DFT results

Calculations on BaSbO2I (Cmcm) with r2SCAN+rVV10 yield a modulus of the antimony nuclear quadrupole coupling e²Qq/h of 342 MHz, a maximum antimony nuclear quadrupole resonance (NQR) frequency of 101 MHz, a Vzz(O) of 6.62 ×10²¹ V/m², an EFG asymmetry (O) of 0.67, a modulus of the oxygen nuclear quadrupole coupling e²Qq/h of 4.10 MHz and a maximum oxygen nuclear quadrupole resonance (NQR) frequency of 1.14 MHz. Calculations on K2Ca4USi4O16 (P-1) with r²SCAN yield a valence-band separation Ev1 − Ev2 of 0.14 eV.